First-principles data

Calculations on a bilayer with LaOBr on top of PtS₂ with r2SCAN+rVV10 with HSE06 band edges (remark: this method failed a lab check: barrier for holes) yield a valence band lineup (PtS₂ measured from LaOBr) of 1.04 eV.
Calculations on a bilayer with CdI₂ on top of WSe₂ with r2SCAN+rVV10 with HSE06 band edges (remark: this method failed a lab check: barrier for holes) yield a valence band lineup (WSe₂ measured from CdI₂) of 1.43 eV.
Calculations on a bilayer with MgCl₂ on top of In2Se3-oct with r2SCAN+rVV10 with HSE06 band edges (remark: this method failed a lab check: barrier for holes) yield a valence band lineup (In₂Se₃-oct measured from MgCl₂) of 2.27 eV.
Calculations on a bilayer with SnO on top of SnS₂ with r2SCAN+rVV10 with HSE06 band edges (remark: this method failed a lab check: barrier for holes) yield a valence band lineup (SnS₂ measured from SnO) of -1.21 eV.
With r2SCAN+rVV10 with HSE06 band edges, we obtain for MoSeS on PtSe2 (remark: this method failed a lab check: barrier for holes) a valence band lineup (PtSe₂ measured from MoSeS) of 0.423 eV.
With r2SCAN+rVV10 with HSE06 band edges, we obtain for a bilayer with MoSeS on top of PtSTe (remark: this method failed a lab check: barrier for holes) a valence band lineup (PtSTe measured from MoSeS) of 1.181 eV.
Calculations on a bilayer with GaS on top of PbFI with r2SCAN+rVV10 with HSE06 band edges (remark: this method failed a lab check: barrier for holes) yield a valence band lineup (PbFI measured from GaS) of -0.111 eV.
With r2SCAN+rVV10 with HSE06 band edges, we obtain for a bilayer with PtTeS on top of MoS₂ (remark: this method failed a lab check: barrier for holes) a valence band lineup (MoS₂ measured from PtTeS) of 0.224 eV.
With r2SCAN+rVV10 with HSE06 band edges, we obtain for a bilayer with MgI₂ on top of HfS₂ (remark: this method failed a lab check: barrier for holes) a valence band lineup (HfS₂ measured from MgI₂) of -0.121 eV.
With r2SCAN+rVV10 with HSE06 band edges, we obtain for a bilayer with MoTe₂ on top of MoSe₂ (remark: this method failed a lab check: barrier for holes) a valence band lineup (MoSe₂ measured from MoTe₂) of -0.473 eV.
Calculations on Bi2Se3 on CdI2 with r2SCAN+rVV10 with HSE06 band edges (remark: this method failed a lab check: barrier for holes) yield a valence band lineup (CdI₂ measured from Bi₂Se₃) of -0.374 eV.
Calculations on a bilayer with Mg(OH)₂ on top of MoSe₂ with r2SCAN+rVV10 with HSE06 band edges (remark: this method failed a lab check: barrier for holes) yield a valence band lineup (MoSe₂ measured from Mg(OH)₂) of 0.109 eV.